According to r2SCAN+rVV10 with HSE06 band edges, the Hf3Ge2(110) [P4/mbm]/GeS(001) [Pnma] interface (remark: this method failed a lab check: a barrier's change between two metals on one substrate) has an n-SBH of 1.14 eV and a p-SBH of 0.547 eV.
According to r2SCAN+U, WNaF5 (space group C2/c) has a hull distance of 2 meV atom⁻¹ and a D_calc of 4.65 g/cm^3.
According to r2SCAN meta-GGA, TiPbO3 (space group P21/m) (+3% biaxial strain in the (100) plane, other dimensions held) has a static dielectric constant ε0 of 32. Experiment gives unstrained TiPbO3 (tetragonal perovskite, P4mm) a static permittivity of 200 (298 K).
According to r2SCAN+rVV10 with HSE06 band edges, interstitial H in Sc2TeSe2 (space group Immm) (in the growth that favours it most) has an energy of formation for net charge +1 with the electron chemical potential at the VBM of 0.66 eV and an energy of formation for net charge -1 with the electron chemical potential at the VBM of 2.69 eV.
According to HSE06 hybrid DFT, N_O in dehydroxylated pyrophyllite (Al2Si4O11) (space group P-1) (site 2i at 0.4 0.18 0.63) has an E(-/0) - E_VBM of 2.21 eV and an E_CBM - E(-/0) of 3.91 eV.
At the r2SCAN meta-GGA level, ZrSc2 (space group C2/m) shows a bulk modulus of 68 GPa.
At the r2SCAN with HSE06 band edges level, La on Ca's site in Ca3Al2O6 (space group I4/mmm) (site 4e at 0 0 0.18, in the growth that favours it most) shows an energy of formation for net charge +1 with the electron chemical potential at the VBM of -2.70 eV and an energy of formation for net charge -1 with the electron chemical potential at the VBM of 4.85 eV.
According to HSE06+D3, Bi2MoO6 (space group P21/c) (remark: D3 may have made this false; of the electrons alone, at long wavelengths) has a refractive index of 2.20 and a linear birefringence of 0.0242.
At the r2SCAN meta-GGA level, Pt4PdNb5 (space group P4/mmm) shows an average Bader volume of Nb of 13.5 Å³, an average Bader volume of Pd of 17.9 Å³ and an average Bader volume of Pt of 19.0 Å³.
According to r2SCAN+U, Fe3RbP3O8F6 (space group C2/c) has a hull distance of 1 meV atom⁻¹ and a D_calc of 3.39 g/cm^3.
According to r2SCAN+rVV10, In2Sr3As4 (space group C2/c) has a specific isochoric heat capacity cv at T = 298 K of 0.274 J/g·K.
According to r2SCAN meta-GGA, Mn6AlGe (space group P4/mmm) has an enthalpy of formation of -0.2 eV per atom.